DFT results

r²SCAN gives HfRuIr2 (space group P4/mmm) a states at Fermi level with spin-orbit coupling of 0.99 per eV per atom and a cohesive energy with spin-orbit coupling of 6.88 eV/atom. r²SCAN gives ZnCu2Y2 (space group Immm, orthorhombic) an elastic constant (C11) of 113 GPa, an elastic constant (C12) of 69.1 GPa, an elastic constant (C13) of 69.6 GPa, an elastic constant (C22) of 91.6 GPa, an elastic constant (C23) of 65.0 GPa and an elastic constant (C33) of 104 GPa. r²SCAN gives Cu2AgF5 (space group Cmcm, orthorhombic) a hole mass (along a) of 1.5 m_e. r²SCAN predicts that Sc4GeSiC2 (space group P-6m2, hexagonal) has a reflectance (450 nm) of 47 %, a reflectance (550 nm) of 52 %, a reflectance (633 nm) of 56 % and a reflectance (650 nm) of 56 %. r²SCAN+rVV10 predicts that VRbCsSe3 (space group C2/m, monoclinic) has a field gradient Vzz (Cs) of 2.69 ×10²¹ V/m², a field gradient's asymmetry (Cs) of 0.55, a quadrupole coupling size (Cs) of 0.223 MHz, a highest NQR line (Cs) of 0.046 MHz, a field gradient Vzz (Rb) of -2.10 ×10²¹ V/m² and a field gradient's asymmetry (Rb) of 0.82. r²SCAN predicts that C15 Ni2Ca has a bulk modulus of 102 GPa. r²SCAN gives Cr5InS8 (space group C2/m, monoclinic) an elastic constant (C11) of 106 GPa, an elastic constant (C12) of 30.7 GPa, an elastic constant (C13) of 38.6 GPa, an elastic constant (C22) of 153 GPa, an elastic constant (C23) of 37.1 GPa and an elastic constant (C33) of 103 GPa. r²SCAN gives monoclinic WP2 a permittivity at 633 nm (ε1) of 18 and a permittivity at 633 nm (ε2) of 11. r²SCAN gives Li6Pt2O7 (space group P-1) a mean electron effective mass of 5.10 electron masses. WC predicts that Cd6Te5Se (space group Cm, monoclinic) (+2.25% biaxial strain in the (010) plane) has a calculated band gap of 0.18 eV. r²SCAN predicts that cubic YOF (space group F-43m, cubic) (at 600 K) has a frequency below which heat is carried in 100 nm grains (50%) of 140 cm-1 and a frequency below which heat is carried in 100 nm grains (90%) of 331 cm-1. r²SCAN predicts that Lu2TiO5 (space group C2/c) has a bulk over shear modulus of 2.48, a longitudinal sound speed of 5.63 km/s, a transverse sound speed of 2.88 km/s, a mean sound speed of 3.23 km/s, a Debye temperature of 414 K and a minimum lattice thermal conductivity of 1.2 W/(m K). r²SCAN+rVV10 gives C8H24Cl2S2Sb2Sn (space group P21/c, monoclinic) an electrons per atom (filled shells, Cl 3p) of 5.6 and a band centre from the valence band top (filled shells, Cl 3p) of -1.61 eV. MACE-MPA-0 (machine-learned potential) predicts that LaNiGaSi (space group Cmcm) has a formation energy of -0.73 eV per atom. r²SCAN+U gives V4O3F9 (space group P1) a bulk modulus of 30 GPa. In the lab, unstrained TiBaO3 (tetragonal, P4mm) shows a smallest direct gap of 3.05 eV (single crystal, 298 K, from k^2 extrapolation, optical absorption edge). BEEF-vdW predicts that rhombohedral TiBaO3 (space group R3m, rhombohedral) (+2.25% uniaxial strain along [11-20]) has a calculated smallest direct gap of 3.053 eV.